First-principles data

With r2SCAN, we obtain for stannite-type Ag2FeSnS4 a B0 of 61 GPa.
With r2SCAN, we obtain for SrS3O10 [P21/c] a B0 of 25 GPa.
With r2SCAN, we obtain for tetragonal ScMg7 [I4/mmm] a B0 of 42 GPa.
With PBEsol, we obtain for tetragonal CaScAg2 [P4/mmm] a B0 of 60 GPa.